compound  symmetry  functional  result
tetragonal Mg2CrPt3  P4/mmm, #123  r2SCAN meta-GGA  cell volume (Z = 1) 90.96 Å³; volume per atom 15.16 Å³
monoclinic Be3HgMg2Te6  Cm, #8  DFT (PBEsol)  cell volume (Z = 2) 660.1 Å³
triclinic MoFe4  P-1, #2  CHGNet 0.3.0 (machine-learned potential)  cell volume (Z = 1) 60.70 Å³
orthorhombic Sc2PbSnO6  Pmm2, #25  SevenNet-l3i5 (machine-learned potential)  cell volume (Z = 1) 160.2 Å³
triclinic C8H8DyNO9  P-1, #2  r2SCAN+rVV10  cell volume (Z = 2) 539.5 Å³
tetragonal ordered Ta4CoAl0.5Ga0.5  P422, #89  HSE06 hybrid DFT  cell volume 195.0 Å³; number of atoms in the cell 12
orthorhombic TlAgSe  Cmce, #64  r2SCAN+rVV10  cell volume (Z = 8) 599.3 Å³
rhombohedral FeNiHf2O6  R3, #146  r2SCAN meta-GGA  cell volume (hexagonal axes, 30 atoms) 341.4 Å³
monoclinic Hg(BF4)Cl  C2/m, #12  r2SCAN+rVV10  cell volume 449.1 Å³; number of atoms in the cell 28
rhombohedral Zn4S3Te  R3m, #160  PET-OMAD-S (machine-learned potential)  cell volume (hexagonal axes) 510.1 Å³; number of formula units Z 3; volume per atom 21.26 Å³
orthorhombic Nd3Pd6Sb5  Pmmn, #59  r2SCAN meta-GGA  cell volume (28 atoms) 611.2 Å³; volume per atom 21.83 Å³
cubic HfTi3C4  Pm-3m, #221  DFT (PBEsol)  cell volume 84.32 Å³; number of formula units Z 1; volume per atom 10.54 Å³